Calculated properties

At the r²SCAN+rVV10 level, a ZnAl6Si2(201) slab in C2/m shows an E_surf of 1.04 J m-2.

According to HSE06, a FeIr2Ni8(110) slab in C2/m (6.8 Å film) (remark: doubtful: it includes the strain energy of another functional's geometry) has an E_surf of 2.29 J m-2.

According to r²SCAN+rVV10, the (100) surface of BeGeAs2 in I-42d has an E_surf of 1.13 J m-2.

According to PBEsol, a SrMg4Ga2(100) slab in Cmmm (6.8 Å film) has an E_surf of 0.92 J m-2.

At the r2SCAN level, a Sm5Fe2Ga(101) slab in I4/mcm shows an E_surf of 1.10 J m-2.

According to r2SCAN, a TiNbRu2(211) slab in Pm-3m has an E_surf of 2.52 J m-2.

According to r2SCAN, the (211) surface of Fe2TeO6 in P42/mnm has an E_surf of 1.16 J m-2.

At the PET-OMAD-S (machine-learned potential) level, a BaPt2GeBi(100) slab in P2_1/m (19.1 Å film) shows an E_surf of 0.57 J m-2.

At the r2SCAN level, a K3Pb5ThF17(-211) slab in P1 shows an E_surf of 0.37 J m-2.

According to MS0, a ScRuCoP2(100) slab in I-4m2 (3.8 Å film) (remark: doubtful: it includes the strain energy of another functional's geometry) has an E_surf of 1.88 J m-2.

At the SevenNet-0 (machine-learned potential) level, a Rb2NaRuF6(110) slab in Fm-3m (6.0 Å film) shows an E_surf of 0.36 J m-2.

At the r2SCAN level, a SrMo4Re2Se8(010) slab in P-1 shows an E_surf of 0.45 J m-2.

According to r²SCAN+rVV10, a Sc5Te3(11-20) slab in P6_3/mcm has an E_surf of 0.88 J m-2.

At the MS-B86bl level, a HfZrTi2N4(110) slab in P4mm (6.6 Å film) (remark: doubtful: it includes the strain energy of another functional's geometry) shows an E_surf of 1.21 J m-2.

According to r2SCAN, the (20-21) surface of Sc2Au4ZnAl in P-3m1 has an E_surf of 1.48 J m-2.

According to r2SCAN, an Y3PdAl3Si2(11-21) slab in P-62m has an E_surf of 1.31 J m-2.